r2SCAN+rVV10 gives Ni(111) on Y2Si2O7(110) (thortveitite structure) (remark: this method failed a lab check: a work of adhesion's change between two substrates) a reversible work per unit area to separate the interface into two free surfaces of 1.21 J m-2, a W_adh (upper limit 2 × metal surface energy) of 1.21 J m-2 and a contact angle of 121 degrees.

r2SCAN+rVV10 gives Pnma Sr3GeO(100) on Pm-3m BaSnO3(110) a work per unit area to separate the interface into two free surfaces of 1.98 J m-2, a shortest distance across the interface of 2.42 Å and an interface dipole barrier of -2.25 eV.

r2SCAN+rVV10 gives a La₂Pd₂O₅(110) [P4₂/m]/MgO₂H₂(0001) [P-3m1] junction a work per unit area to separate the interface into two free surfaces of 1.01 J m-2, a shortest distance across the interface of 1.52 Å and an interface dipole barrier of 1.66 eV.

r2SCAN+rVV10 predicts that an Y₂MoO₆(100) [C2/c]/mercuric fluoride (100) [Fm-3m] junction has a work per unit area to separate the interface into two free surfaces of 2.06 J m-2, a shortest distance across the interface of 2.27 Å and an interface dipole barrier of -1.24 eV.

r2SCAN+rVV10 gives a GST(0001) [P-3m1]/cadmium sulfide (111)A [F-43m] junction a work per unit area to separate the interface into two free surfaces of 0.38 J m-2, a shortest distance across the interface of 3.18 Å and an interface dipole barrier of -0.44 eV.

r2SCAN+rVV10 gives an yttrium nitride (100) [Fm-3m]/thorium(IV) nitride (0001) [R-3m] junction, lattice match 2 a work per unit area to separate the interface into two free surfaces of 1.31 J m-2, a shortest distance across the interface of 2.42 Å and an interface dipole barrier of -0.595 eV.

r2SCAN+rVV10 predicts that a rubidium fluoride (100) [Fm-3m]/copper tungsten sulfide (001) [I-42m] junction has a work per unit area to separate the interface into two free surfaces of 0.22 J m-2, a shortest distance across the interface of 3.58 Å and an interface dipole barrier of -0.38 eV.

r2SCAN+rVV10 predicts that a copper niobium selenide (110) [P-43m]/strontium titanate (110) [Pm-3m] junction, lattice match 2 has a work per unit area to separate the interface into two free surfaces of 0.832 J m-2, a shortest distance across the interface of 1.90 Å and an interface dipole barrier of 0.257 eV.

r2SCAN+rVV10 gives a SrGa₄(101) [I4/mmm]/tantalum hemicarbide (01-11) [P-3m1] junction a work per unit area to separate the interface into two free surfaces of 2.67 J m-2, a shortest distance across the interface of 2.62 Å and a work function difference (SrGa₄ minus Ta₂C) of -0.28 eV.

r2SCAN+rVV10 predicts that a CuAu(101) coating on nickel germanide (011) has a reversible work per unit area to separate the interface into two free surfaces of 2.14 J m-2, a W_adh (upper limit 2 × metal surface energy) of 2.14 J m-2 and an interfacial distance of 1.84 Å.

r2SCAN+rVV10 predicts that a Hf₃Te₂(001) [I4/mmm]/SrCuAs(10-10) [P6₃/mmc] junction (remark: this method failed a lab check: work of separation) has a work per unit area to separate the interface into two free surfaces of 0.50 J m-2.

r2SCAN+rVV10 gives a La₂BiO₂(101) [I4/mmm]/zinc sulfide (110) [F-43m] junction (remark: this method failed a lab check: work of separation) a work per unit area to separate the interface into two free surfaces of 0.68 J m-2.

r2SCAN+rVV10 predicts that a strontium yttrium oxide (001) [Pnma]/tin dioxide (110) [P4₂/mnm] junction has a work per unit area to separate the interface into two free surfaces of 1.16 J m-2, a shortest distance across the interface of 2.04 Å and an interface dipole barrier of -0.789 eV.

r2SCAN+rVV10 predicts that a zirconium carbide (100) [Fm-3m]/titanium(10-10) [P6₃/mmc] junction has a work per unit area to separate the interface into two free surfaces of 3.41 J m-2, a shortest distance across the interface of 2.12 Å and a work function difference (ZrC minus Ti) of 0.152 eV.

r2SCAN+rVV10 gives P4mm BaTiO3(100) on Pbca ZnSb(100) a work per unit area to separate the interface into two free surfaces of 0.372 J m-2, a shortest distance across the interface of 3.01 Å and an interface dipole barrier of 0.534 eV.

r2SCAN+rVV10 gives a copper(I) bromide (100) [F-43m]/zinc sulfide (100) [F-43m] junction, lattice match 2 a reversible work per unit area to separate the interface into two free surfaces of 1.70 J m-2, a minimum film–substrate interatomic distance of 2.17 Å and an interface dipole potential step of -0.22 eV.